Calculated properties

[PBEsol+DMFT] NbWO4 (space group Imm2): electronic specific-heat coefficient γ = 4.092 mJ/(mol K²)
[PBEsol+DMFT] IrCo2Ni2Al5 (space group P4mm), (110) surface, 8.2 Å film: electronic specific-heat coefficient γ = 18.51 mJ/(mol K²)
[PBEsol+DMFT] SnZnTi (space group P6_3/mmc), on the lattice of TiZnAl: electronic specific-heat coefficient γ = 13.173 mJ/(mol K²)
[PBEsol+DMFT] T′-phase CuLa2O4, -2% biaxial strain in the (001) plane: electronic specific-heat coefficient γ = 2.786 mJ/(mol K²)
[PBEsol+DMFT] Ni8La2SiGe (space group Immm): electronic specific-heat coefficient γ = 27.85 mJ/(mol K²)
[PBEsol+DMFT] Co2NiAl (space group P4/mmm), -3% uniaxial strain along [110], other dimensions held: electronic specific-heat coefficient γ = 53.56 mJ/(mol K²)
[PBEsol+DMFT] WNb (space group P4/nmm): electronic specific-heat coefficient γ = 2.832 mJ/(mol K²)
[PBEsol+DMFT] Cu2Ni (space group P-3m1), +0.75% uniaxial strain along [11-20]: electronic specific-heat coefficient γ = 7.443 mJ/(mol K²)
[PBEsol+DMFT] HfMoSi2C4 (space group P3m1): electronic specific-heat coefficient γ = 6.744 mJ/(mol K²)
[PBEsol+DMFT] GaCoGe (space group P4/nmm), +2.4% biaxial strain in the (001) plane, other dimensions held: electronic specific-heat coefficient γ = 8.313 mJ/(mol K²)
[PBEsol+DMFT] NbWSi4C6 (space group P3m1): electronic specific-heat coefficient γ = 13.49 mJ/(mol K²)
[PBEsol+DMFT] NbCaO3 (space group R3c): electronic specific-heat coefficient γ = 6.040 mJ/(mol K²)